{"compound": "2H-molybdenum(IV) sulfide", "system": "carriers: holes", "method": "PBEsol, with HSE06's band energies", "acoustic-phonon share of the inverse hole mobility 1/μh (nearest 5%) [%]": 60, "hole DOS effective mass from the HSE06 band structure [m_e]": 0.71}